## RaP2O6 (P-31m, #162)
PET-MAD-S 1.6 (machine-learned potential) results
unit cell volume: 110.3 Å³
number of atoms in the cell: 9

## CrAu3 (Pm-3m)
PET-OMat-S (machine-learned potential) results
unit cell volume (4 atoms): 69.55 Å³